Within vdW-DF2, PbZnSSe (R3m) is found to have a calculated lowest direct bandgap of 0.905 eV. Within r²SCAN, Gd4GeO8 (Pnma) (at 300 K) is found to have a 50% thermal conductivity accumulation frequency of 61 cm⁻¹ and a 90% thermal conductivity accumulation frequency of 168 cm⁻¹.